First-principles data

La2As4O9 in P-1, O-site vacancy (V_{O}), site 2i at 0.15 0.6 0.64
functional: DD-RSH-CAM
remark: further charges may be stable
(0/+2) transition level above the valence band: 3.07 eV
(0/+2) transition level below the conduction band: 2.80 eV
acceptor ionization energy (-1/0): 4.42 eV
(-1/0) acceptor level below the conduction band: 1.45 eV
(-2/-1) double acceptor level above the valence band: 4.74 eV
(-2/-1) double acceptor level below the conduction band: 1.13 eV

ordered CdTe0.75S0.25 in Pmm2, Te-site vacancy (V_{Te}), site 1c at 0.5 0 0.27
functional: DD-RSH-CAM
remark: further charges may be stable
(0/+2) transition level above the valence band: 1.15 eV
(0/+2) transition level below the conduction band: 0.55 eV

Ca3WO6 in R-3, N on O's site, site 18f at 0.03 0.18 0.9
functional: r²SCAN with HSE06 band edges
acceptor ionization energy (-1/0): 1.93 eV
(-1/0) acceptor level below the conduction band: 2.94 eV

GaAs, N-Ga pair (N_{As}–Ga_{As})
functional: HSE06
(0/+1) donor level above the valence band: 0.16 eV
donor ionization energy (0/+1): 1.19 eV
acceptor ionization energy (-1/0): 0.51 eV
(-1/0) acceptor level below the conduction band: 0.84 eV
(-2/-1) double acceptor level above the valence band: 0.80 eV
(-2/-1) double acceptor level below the conduction band: 0.54 eV